DFT (LDA) gives Ag2CdI4 in P-42m a cell volume (7 atoms) of 239.1 Å³. DFT (r2SCAN) predicts that V3W3B4 in Amm2 has a cell volume of 211.4 Å³ and a number of atoms in the cell of 20. DFT (r2SCAN) predicts that GaAl5As6 in C222 has a cell volume (24 atoms) of 548.8 Å³ and a volume per atom of 22.87 Å³. PET-OMAD-S (machine-learned potential) gives RuVO4 in P21/c a cell volume (Z = 2) of 108.6 Å³. DFT (r2SCAN) predicts that Pb2MnWO6 in C2/m has a cell volume of 264.3 Å³ and a number of atoms in the cell of 20. DFT (r2SCAN) gives Sr3FeRuO7 in I4mm a cell volume (24 atoms) of 311.3 Å³. DFT (r2SCAN) predicts that Ba3P2S8 in R-3m has a cell volume (hexagonal axes, Z = 3) of 998.3 Å³. DFT-PBEsol predicts that ZrWC2 in P-6m2 has a cell volume (Z = 1) of 46.12 Å³. DFT-PBE predicts that YSc6AlN8 in Pmm2 has a cell volume of 185.8 Å³ and a number of atoms in the cell of 16. DFT (LDA) predicts that wurtzite ZnS has a cell volume of 74.19 Å³ and a number of atoms in the cell of 4. DFT-PBEsol gives Hg4SiGe3 in Pmm2 a cell volume of 211.4 Å³ and a number of atoms in the cell of 8. DFT (LDA) gives ZrSeTe in P-3m1 a cell volume (Z = 2) of 152.9 Å³. MACE-MPA-0 (machine-learned potential) gives Cd5HgSe6 in P-3m1 a cell volume (12 atoms) of 286.3 Å³. DFT (r2SCAN) predicts that SrFe2S3 in Pmc2_1 has a cell volume of 512.6 Å³ and a number of formula units Z of 4. r2SCAN+rVV10 gives Ag2MnGaSe4 in I-4 a cell volume of 393.3 Å³, a number of formula units Z of 2 and a volume per atom of 24.58 Å³. PET-OMat-S+D3(BJ) (machine-learned potential) gives CuIn2BiSe2 in I-4m2 a cell volume (Z = 2) of 344.0 Å³. r2SCAN+U gives KMnPO3F3 in P21/c a cell volume of 477.4 Å³ and a number of formula units Z of 4. DFT-PBE gives ZrSiO4 in F-43m a cell volume of 572.5 Å³ and a number of formula units Z of 4. PET-OMat-S (machine-learned potential) gives W3Fe4Ga in Pmmm a cell volume of 105.4 Å³ and a number of formula units Z of 1. DFT (r2SCAN) gives hieratite (K2SiF6) a cell volume (Z = 4) of 519.8 Å³ and a volume per atom of 14.44 Å³. mBEEF predicts that Sc3Rh2 in P-3m1 has a cell volume of 98.01 Å³, a number of atoms in the cell of 5 and a volume per atom of 19.60 Å³. DFT (r2SCAN) predicts that W2MoSi6 in C222 has a cell volume of 239.9 Å³ and a number of formula units Z of 2. r2SCAN+rVV10 predicts that OsC2O2I2 in Fdd2 has a cell volume (56 atoms) of 1240 Å³. MACE-MPA-0 (machine-learned potential) gives La2FeTiO6 in P4/mmm a cell volume of 124.0 Å³, a number of formula units Z of 1 and a volume per atom of 12.40 Å³.